| compound | space group | method | result |
|---|---|---|---|
| Gd3TlO | Pm-3m | r2SCAN+rVV10 | unit cell volume 111.3 Å³; number of atoms in the cell 5 |
| Na6Si2H5S4F | C2 | HSE06 hybrid DFT | unit cell volume 622.1 Å³; number of formula units Z 2 |
| InCrFCl₂ | P4/mmm, No. 123 | CHGNet 0.3.0 (machine-learned potential) | unit cell volume 114.9 Å³; number of atoms in the cell 5 |
| HgSc₂Se₄ | Fd3̄m, No. 227 | r2SCAN+rVV10 | unit cell volume 1424 Å³; number of atoms in the cell 56 |